DFT results

r²SCAN run on cubic Li2AuP (lithium gold phosphide) in F-43m finished: formation energy = -0.56 eV/atom
r²SCAN run on rhombohedral intermetallic La2Ir3Ga in R-3m finished: formation energy = -0.80 eV/atom
rev-vdW-DF2 run on tetragonal strontium selenogallate (SrGa2Se4) in I-4 finished: formation energy = -1.01 eV/atom
r²SCAN run on hexagonal KTaN2 (potassium tantalum nitride) in P6_3/mmc finished: formation energy = -1.02 eV/atom
r²SCAN+rVV10 run on rhombohedral PoTeSe in R3m finished: formation energy = -0.07 eV/atom
r²SCAN run on hexagonal RhBO3 in P6_3/m finished: formation energy = -1.59 eV/atom
r²SCAN run on rhombohedral RbNa3Mg4F12 (rubidium sodium magnesium fluoride) in R3 finished: formation energy = -3.49 eV/atom
optB86b-vdW run on LiAg in I41/amd finished: formation energy = -0.20 eV/atom
r²SCAN+rVV10 run on triclinic Si4H12O3 in P1 finished: formation energy = -0.62 eV/atom
r²SCAN+rVV10 run on orthorhombic intermetallic Dy3TiBi5 in Pbcm finished: formation energy = -0.67 eV/atom
r²SCAN run on rhombohedral LiYO2 (lithium yttrium oxide) in R-3m finished: formation energy = -3.07 eV/atom
optB86b-vdW run on hexagonal NaSnP (sodium tin phosphide) in P6_3mc finished: formation energy = -0.34 eV/atom